First-principles data

Task: estimate the PET-OMat-S (machine-learned potential) result for Y₄Co₂Pt₂BC (I4/mmm).
Answer: volume of the conventional unit cell (Z = 2) 363.0 Å³

Task: estimate the DFT (PBEsol) result for BaMg₂SeS₂ (Immm).
Answer: volume of the conventional unit cell (12 atoms) 282.5 Å³

Task: estimate the CHGNet 0.3.0+D3(BJ) (machine-learned potential) result for As₂S₃ (Pnma).
Answer: volume of the conventional unit cell 413.4 Å³, number of atoms in the cell 20 and volume per atom 20.67 Å³

Task: estimate the rVV10 result for D022 TaPd₃ (I4/mmm).
Answer: volume of the conventional unit cell (Z = 2) 127.3 Å³

Task: estimate the GFN1-xTB (tight binding) result for SiSn (Cm).
Answer: volume of the conventional unit cell (12 atoms) 321.2 Å³ and volume per atom 26.77 Å³

Q: What does r2SCAN meta-GGA give for NbV2C2 (R-3m)?
A: The volume of the conventional unit cell (hexagonal axes) is 167.0 Å³ and the number of formula units Z is 3.

Q: What does r²SCAN+rVV10 give for SrTh₃Sb₂ (P4/nmm)?
A: The volume of the conventional unit cell (Z = 2) is 380.4 Å³.

Task: estimate the PET-MAD-S 1.6 (machine-learned potential) result for InAl₅P₄Sb₂ (P3m1).
Answer: volume of the conventional unit cell (Z = 1) 287.6 Å³

Task: estimate the r2SCAN meta-GGA result for Ta₃C₂ (P3̄m1).
Answer: volume of the conventional unit cell 255.2 Å³ and number of formula units Z 4

Task: estimate the r2SCAN meta-GGA result for Y₇Fe₂Te₂ (Imm2).
Answer: volume of the conventional unit cell (Z = 2) 600.4 Å³

Task: estimate the r2SCAN meta-GGA result for Ba₄YO₅ (I4).
Answer: volume of the conventional unit cell (Z = 2) 392.6 Å³

Task: estimate the HSEsol result for NiAs-type NbS (P6₃/mmc).
Answer: volume of the conventional unit cell (4 atoms) 59.79 Å³